{"compound": "Al3TeSe2", "space_group": "C2/m", "method": "r²SCAN+D3(BJ)", "E_f [eV atom⁻¹]": -0.65}